DFT results

According to PBE0, NiO6Pb2W (Fm-3m) (remark: other calculations of this phase find no net moment) has a magnetic moment per formula unit of 2.0 μB.
According to DFT-PBE, Be5B7 (P-43m) has a total magnetic moment of 0.00 μB/formula unit.
According to DFT-r2SCAN, Ga2Sr5Zn (I4/mcm) has a total spin moment of 0.44 μB/formula unit.
According to DFT-r2SCAN, B64CrHf15Mg16 (P6/mmm) (remark: the magnetic order is undecided) has a total magnetic moment per formula unit of 1.40 Bohr magnetons.